When TlAgF4 (C2/c) is calculated with HSE06 hybrid DFT, the theoretical smallest direct band-gap energy Eg,dir is 1.29 eV and the theoretical E_gap with SO coupling is 1.17 eV.

When AgIIn2Po3 (Cm) is calculated with HSE06 hybrid DFT, the theoretical smallest direct band-gap energy Eg,dir is 0.58 eV and the theoretical E_gap with SO coupling is 0.00 eV.

When Ni2Mn3Cr(PO4)6 (P1) is calculated with HSE06 hybrid DFT, the theoretical smallest direct band-gap energy Eg,dir is 2.11 eV.

When Cl5InPu (C2/c) is calculated with HSE06 hybrid DFT, the theoretical smallest direct band-gap energy Eg,dir is 1.44 eV.

When In2MgNa4S6Se2Ti (C2/m) is calculated with HSE06 hybrid DFT, the theoretical smallest direct band-gap energy Eg,dir is 1.84 eV, the density ρ is 3.71 g/cm^3 and the energy above the convex hull of competing phases is 40 meV atom⁻¹.

As measured, Rb(H2SeO3)(HSeO3) (P212121) has an optical gap of 4.84 eV (single crystal, 293 K, optical absorption edge). We ran B3LYP on Rb(H2SeO3)(HSeO3) (P212121) (on the r2SCAN structure) and found that its theoretical smallest direct band-gap energy Eg,dir is 6.07 eV.

We ran r2SCAN+rVV10 on LiSe2Tl (I-42d) and found that its theoretical smallest direct band-gap energy Eg,dir is 1.18 eV and its theoretical E_gap with SO coupling is 1.08 eV.

When Ba2Cu2La2O11Ti2 (P4/mmm) is calculated with r2SCAN meta-GGA, the theoretical smallest direct band-gap energy Eg,dir is 1.16 eV.

When CaCuSe3Y (Cmcm) is calculated with HSE06 hybrid DFT, the theoretical smallest direct band-gap energy Eg,dir is 2.13 eV and the theoretical E_gap with SO coupling is 1.78 eV.

When OS2Sr3 (C2/c) is calculated with HSE06 hybrid DFT, the theoretical smallest direct band-gap energy Eg,dir is 3.68 eV and the theoretical E_gap with SO coupling is 3.62 eV.

When Ag4BrClI2 (I-42m) is calculated with HSE06 hybrid DFT, the theoretical smallest direct band-gap energy Eg,dir is 2.46 eV, the theoretical E_gap with SO coupling is 2.29 eV and the theoretical min. direct gap (incl. SOC) is 2.35 eV.

We ran HSE06 hybrid DFT on SiTe4Tl2Zn (I-42m) and found that its theoretical smallest direct band-gap energy Eg,dir is 1.03 eV, its theoretical E_gap with SO coupling is 0.76 eV, its density ρ is 6.70 g/cm^3 and its energy above the convex hull of competing phases is 6 meV atom⁻¹.

We ran r2SCAN+U on Co2La2O7 (I-4) and found that its theoretical smallest direct band-gap energy Eg,dir is 0.20 eV.

When Na3PuRh2S6 (C2/m) is calculated with r2SCAN meta-GGA, the theoretical smallest direct band-gap energy Eg,dir is 0.35 eV and the theoretical E_gap with SO coupling is 0.00 eV.

When Br6Ra2V (P21/c) is calculated with HSE06 hybrid DFT, the theoretical smallest direct band-gap energy Eg,dir is 4.20 eV and the theoretical E_gap with SO coupling is 4.14 eV.

When rhombohedral Sb2Te3 (R-3m) is calculated with OFR2, the theoretical smallest direct band-gap energy Eg,dir is 0.34 eV.

We ran r2SCAN+rVV10 on Al4Se7Sn (Pc) and found that its theoretical smallest direct band-gap energy Eg,dir is 2.97 eV and its theoretical E_gap with SO coupling is 2.74 eV.

We ran HSE06 hybrid DFT on TlZnBe3F9 (P-6c2) and found that its theoretical smallest direct band-gap energy Eg,dir is 6.53 eV, its theoretical E_gap with SO coupling is 6.21 eV and its theoretical min. direct gap (incl. SOC) is 6.29 eV.

We ran HSE06 hybrid DFT on Fe3Sb4O6F6 (R3m) and found that its theoretical smallest direct band-gap energy Eg,dir is 1.84 eV and its theoretical E_gap with SO coupling is 1.80 eV.

When Br2V (P-3m1) is calculated with HSE06 hybrid DFT, the theoretical smallest direct band-gap energy Eg,dir is 4.10 eV.

When Bi2K3Te6Ti (C2/m) is calculated with HSE06 hybrid DFT, the theoretical smallest direct band-gap energy Eg,dir is 1.63 eV.

When As2FeH6NO8 (P-1) is calculated with HSE06 hybrid DFT, the theoretical smallest direct band-gap energy Eg,dir is 3.73 eV.

We ran HSE06 hybrid DFT on BCa3N3 (P4/mmm) and found that its theoretical smallest direct band-gap energy Eg,dir is 1.34 eV and its theoretical E_gap with SO coupling is 1.32 eV.

We ran r2SCAN meta-GGA on GeHfO6Zn2 (Pna21) and found that its theoretical smallest direct band-gap energy Eg,dir is 3.04 eV.

We ran HSE06 hybrid DFT on RbAuH4 (C2/c) and found that its theoretical smallest direct band-gap energy Eg,dir is 4.97 eV, its theoretical E_gap with SO coupling is 4.52 eV and its theoretical min. direct gap (incl. SOC) is 4.87 eV.

When BeS5Zn4 (I-4m2) is calculated with GW (G0W0@r2SCAN), the theoretical smallest direct band-gap energy Eg,dir is 4.09 eV, the Z factor at the valence band edge is 0.79, the Z factor at the conduction band edge is 0.82, the theoretical E_gap with SO coupling is 4.07 eV and the theoretical min. direct gap (incl. SOC) is 4.07 eV.

We ran HSE06 hybrid DFT on F8HgK3Rb3 (R-3m) and found that its theoretical smallest direct band-gap energy Eg,dir is 5.21 eV, its theoretical E_gap with SO coupling is 5.09 eV and its theoretical min. direct gap (incl. SOC) is 5.11 eV.

We ran HSE06 hybrid DFT on CsF6MnZn (Imma) and found that its theoretical smallest direct band-gap energy Eg,dir is 3.58 eV.

We ran HSE06 hybrid DFT on K2CoCl4 (P21/c) and found that its theoretical smallest direct band-gap energy Eg,dir is 4.75 eV.

When Cu2GaInO4 (P-3m1) is calculated with HSE06 hybrid DFT, the theoretical smallest direct band-gap energy Eg,dir is 3.02 eV.

We ran HSE06 hybrid DFT on F5MnSr (C2/c) and found that its theoretical smallest direct band-gap energy Eg,dir is 4.13 eV.

When BrCr2ISe2 (Pmm2) is calculated with HSE06 hybrid DFT, the theoretical smallest direct band-gap energy Eg,dir is 1.05 eV.